Simulation summary

- Ba2CaGa2As4 (C2/m), for T = 600 K: r2SCAN+rVV10 median free path ℓ of the phonons that carry heat 10 nm, median speed of heat-carrying phonons 2.0 km/s, median τ of heat-carrying phonons 4.8 ps
- CdAsI (P21/m): LDA V/N 30.9 Å³ per atom
- Be2GeSiN4 (Pc): r2SCAN enthalpy of formation -1.08 eV/atom
- CrAgAl2 (P4/mmm): r2SCAN number of 3d electrons per chromium atom in filled states 5.3, occupied Cr 3d band center relative to the Fermi level -1.82 eV, number of 4d electrons per silver atom in filled states 9.7, occupied Ag 4d band center relative to the Fermi level -5.90 eV, number of 3p electrons per aluminum atom in filled states 2.3, occupied Al 3p band center relative to the Fermi level -3.82 eV
- NaCdCl3 (Pnma): an optimally tuned hybrid (PBE-based, with a spin-orbit correction) calculated energy difference ΔEg between the smallest direct and fundamental band gaps using the optimally tuned (OT) hybrid 0.00 eV
- Ba2SiS4 (Ama2), neutral Ba vacancy (11-fold site), 28-atom cell, from the pure elements: MACE-MPA-0 (machine-learned potential) ΔEf 4.86 eV
- LiPb2OsO6 (P2_1/c): r2SCAN Os local moment 0.50 Bohr magnetons
- inverse spinel Mg2SnO4 (Imma), hydrogen in an interstitial position: HSE06 (remark: further charges may be stable) ε(0/+1) − Ev 4.41 eV, Ec − ε(0/+1) 0.07 eV
- Mn2NiGe2 (P-6m2): r2SCAN largest atom-resolved magnetic moment 3.63 Bohr magnetons, μ_0M_s 0.00 T, abs(P(EF)) 0.00 %, magnetic energy difference ΔE = E_other − EFM (lowest-energy other order) -41 meV per magnetic atom
- ordered Hf0.75Zr0.25O2 (P1): r2SCAN Kurtz–Perry effective second-harmonic generation coefficient dKP 4.15 pm/V, maximum SHG coefficient d for parallel pump and harmonic polarizations 7.52 pm/V, Miller δ 0.076 pm/V
- ScMo6S8 (P1): r2SCAN C24 12.4 GPa, C25 11.9 GPa, C34 14.0 GPa, C35 6.7 GPa, C36 11.9 GPa
- SrCuS2O6 (P-1): r2SCAN volumetric mass density 3.83 g cm⁻³, E_hull (compound itself excluded from the hull) 24 meV atom⁻¹, atomisation energy per atom 4.69 eV/atom